FeGa6Si2 (space group P-62m) / DFT-r2SCAN / density 6.17 g/cc / energy above the lowest-energy combination of other phases 267 meV per atom / atomisation energy per atom 3.28 eV per atom / Fermi-level density of states 0.25 per eV per atom
amorphous Se0.61Sb0.29Ge0.1 / r2SCAN+rVV10 (remark: a learned potential made the glass) / density 4.924 g/cc / modulus of elasticity 18.603 GPa / average coordination number Z 2.617 / average bond distance 2.570 Å / energy of formation ΔEf -0.198 eV per atom